Simulation summary

Hf5Ti12Pd6Cu2 (I4/mmm) by GGA-PBEsol -> magnetic moment per formula unit 0.00 μB
AgPH2 (I422) by r²SCAN -> magnetic moment per formula unit 0.00 μB
pyrophanite (TiMnO3) by r²SCAN+rVV10 (remark: in its own antiferromagnetic order) -> magnetic moment per formula unit 0.00 μB
Zn2AgLa3 (P4/mmm) by r²SCAN -> magnetic moment per formula unit 0.59 μB